We ran HSE06 hybrid DFT on CsAuMgTe<sub>2</sub> (Cmme) and found that its unit-cell volume is 739.3 Å³ and its number of formula units Z is 4.
We ran r2SCAN meta-GGA on Sr2Pd3Bi4 (I4/mmm) and found that its volume of the conventional unit cell (36 atoms) is 969.8 Å³.
We ran DFT (PBEsol) on Pt<sub>8</sub>Cu<sub>2</sub>ZnHg (I4/mmm) and found that its unit cell volume is 350.6 Å³ and its number of formula units Z is 2.
When Cd2SeTe (P3m1) is calculated with PET-OMAD-S+D3(BJ) (machine-learned potential), the volume of the unit cell is 120.2 Å³ and the number of formula units Z is 1.
When FeMnPtPd<sub>2</sub>Ni<sub>3</sub> (Pm) is calculated with DFT (PBEsol), the unit cell volume (8 atoms) is 101.7 Å³.
When MnPt<sub>2</sub>Ni<sub>2</sub> (C2/m) is calculated with HSE06 hybrid DFT, the unit cell volume is 140.4 Å³ and the number of atoms in the cell is 10.
We ran r2SCAN meta-GGA on SrPd2Al (Pnma) and found that its cell volume is 324.3 Å³ and its number of formula units Z is 4.
We ran r2SCAN meta-GGA on Na6BaHg2 (P4/mmm) and found that its volume of the unit cell is 307.5 Å³ and its number of atoms in the cell is 9.
We ran r2SCAN+rVV10 on SbSiSe<sub>4</sub> (P-1) and found that its volume of the conventional unit cell is 2184 Å³ and its number of formula units Z is 12.
When Ti<sub>3</sub>CrRh<sub>2</sub> (P4/mmm) is calculated with r2SCAN meta-GGA, the unit-cell volume is 86.64 Å³ and the number of formula units Z is 1.
When MoMnO<sub>4</sub> (Cmmm) is calculated with PET-OMat-S (machine-learned potential) (remark: doubtful: it relaxed to a cell whose proportions differ from the given one's by over 8%), the unit cell volume (12 atoms) is 133.5 Å³.
When ZrZn5Ga (P4/mmm) is calculated with r2SCAN+SOC, the conventional cell volume is 119.2 Å³ and the number of formula units Z is 1.
We ran r2SCAN meta-GGA on Cu<sub>3</sub>RhO<sub>6</sub> (R3) and found that its cell volume V (hexagonal axes, Z = 3) is 291.9 Å³.
We ran r2SCAN meta-GGA on SrNiC (Cm) and found that its cell volume V (30 atoms) is 536.4 Å³.
When Y<sub>3</sub>Zn<sub>2</sub>Ga (P-3m1) is calculated with r2SCAN+SOC, the unit cell volume is 136.2 Å³ and the number of formula units Z is 1.
We ran r2SCAN+rVV10 on barium titanium sulfide (BaTiS<sub>3</sub>) (Cc) and found that its unit-cell volume (20 atoms) is 457.6 Å³.
When CdAg<sub>2</sub>ZrS<sub>4</sub> (I-4) is calculated with PET-OMat-S (machine-learned potential), the unit cell volume is 402.1 Å³ and the number of atoms in the cell is 16.
We ran DFT (PBEsol) on Ba2TaO4 (I4/mmm) and found that its unit cell volume (14 atoms) is 219.5 Å³ and its volume per atom is 15.68 Å³.
When In<sub>2</sub>ZnGe (Cmcm) is calculated with DFT (PBE) (remark: doubtful), the volume of the unit cell (16 atoms) is 370.6 Å³.
We ran r2SCAN meta-GGA on Sc<sub>5</sub>As<sub>4</sub>S (Immm) and found that its cell volume is 399.4 Å³ and its number of formula units Z is 2.
We ran r2SCAN meta-GGA on Ti<sub>2</sub>GeSi<sub>3</sub> (C2) and found that its unit cell volume is 173.4 Å³ and its number of formula units Z is 2.
We ran revTPSS on B2 YMg (Pm-3m) and found that its unit cell volume (2 atoms) is 54.16 Å³.
When anatase-type ZrO2 (I41/amd) is calculated with SevenNet-0 (machine-learned potential), the unit cell volume (12 atoms) is 179.0 Å³.
When Sn<sub>4</sub>Zn<sub>3</sub>PbSe<sub>2</sub>Te<sub>6</sub> (Pm) is calculated with DFT (PBEsol), the volume of the conventional unit cell (Z = 1) is 463.1 Å³.
When ScInCO (P63mc) is calculated with MS0, the unit cell volume (Z = 2) is 112.0 Å³.
When BaY<sub>2</sub>WTe<sub>6</sub> (Pm) is calculated with r2SCAN meta-GGA, the unit-cell volume (Z = 6) is 2167 Å³.
We ran r2SCAN meta-GGA on RbSrGaF<sub>6</sub> (P312) and found that its cell volume V is 171.3 Å³ and its number of atoms in the cell is 9.
When WCu<sub>2</sub>Ni (P4/mmm) is calculated with PET-OMat-S (machine-learned potential), the unit-cell volume (Z = 1) is 51.27 Å³.
We ran r2SCAN+D4 on Mg3Al2Si3O12 (Ia-3d) and found that its cell volume V is 1490 Å³ and its number of formula units Z is 8.
When Cd<sub>4</sub>Hg<sub>4</sub>S<sub>7</sub>Se (P3m1) is calculated with optB88-vdW, the volume of the conventional unit cell is 431.7 Å³ and the number of formula units Z is 1.
We ran MACE-MPA-0 (machine-learned potential) on LuHf2NbO8 (I-4) and found that its unit-cell volume is 277.7 Å³ and its number of atoms in the cell is 24.
We ran r2SCAN+rVV10 on K<sub>8</sub>CaSe<sub>6</sub> (I-42m) and found that its unit-cell volume (30 atoms) is 894.9 Å³ and its volume per atom is 29.83 Å³.